Q: What does r2SCAN give for tetragonal FHSr [P4$_{2}$/mmc, no. 131]?
A: The unit-cell volume (Z = 4) is 196.0 Å³ and the volume per atom is 16.33 Å³.

Task: estimate the r2SCAN result for monoclinic Ca$_{2}$GeSe$_{4}$ [P2$_{1}$/m, no. 11].
Answer: unit cell volume (Z = 2) 368.9 Å³ and volume per atom 26.35 Å³

Q: What does rMS-RPBEl give for Hg3ZnS3Te [Pm]?
A: The cell volume is 217.2 Å³ and the number of formula units Z is 1.

Task: estimate the r2SCAN result for monoclinic AsFeSb [P2/m, no. 10].
Answer: cell volume 112.2 Å³ and number of atoms in the cell 6

Task: estimate the PBEsol result for Zr2Ga [I4/mcm].
Answer: cell volume (12 atoms) 236.5 Å³ and volume per atom 19.71 Å³

Q: What does r2SCAN+rVV10 give for monoclinic Cd$_{2}$InLiSe$_{4}$ [Cm, no. 8]?
A: The unit cell volume (Z = 2) is 434.2 Å³.

Q: What does HSE06 give for CsBi5S8 [C2/m]?
A: The volume of the unit cell (Z = 2) is 827.4 Å³.

Q: What does LDA give for orthorhombic Al$_{2}$Se$_{3}$ [Cmc2$_{1}$, no. 36]?
A: The volume of the unit cell is 444.2 Å³ and the number of formula units Z is 4.

Q: What does r2SCAN give for monoclinic Ni$_{6}$Rh$_{2}$Zn [C2/m, no. 12]?
A: The cell volume is 209.3 Å³ and the number of formula units Z is 2.

Task: estimate the SevenNet-l3i5 (machine-learned potential) result for monoclinic Be$_{2}$LaO$_{5}$Sc [Cc, no. 9].
Answer: conventional cell volume 410.9 Å³ and number of formula units Z 4

Task: estimate the r2SCAN result for rhombohedral CaSc$_{2}$Te$_{4}$ [R$\bar{3}$m, no. 166].
Answer: unit cell volume (hexagonal axes) 661.7 Å³ and number of atoms in the cell 21

Q: What does SevenNet-0 (machine-learned potential) give for orthorhombic CuNaTe$_{3}$Zr [Cmcm, no. 63]?
A: The unit cell volume is 654.1 Å³ and the number of formula units Z is 4.